Computed values

At the AMSET (on r2SCAN's bands) level, RhSbAs in P2_1/c, no. 14 shows a mobility of electrons in the cell of 467.1 cm²/(V s) and a mobility of holes in the cell of 328.9 cm²/(V s).

At the AMSET (on r2SCAN's bands) level, ordered Mg0.5Hg0.5SnP2 in I-4, no. 82 shows a mobility of electrons in the cell of 1348.3 cm²/(V s) and a mobility of holes in the cell of 74.3 cm²/(V s).